{"compound": "Hf2MnNi3", "space_group": "R-3m", "system": "spins up-up-down-down", "method": "DFT (r2SCAN)", "remark": "doubtful", "ΔE vs. the calculation with initially parallel spins [meV per Mn atom]": 139.5}
{"compound": "rhombohedral MnHgTe2", "space_group": "R-3m", "system": "up-up-down-down magnetic structure", "method": "DFT-LDA", "remark": "doubtful", "ΔE vs. the calculation with initially parallel spins [meV per Mn atom]": 71.32}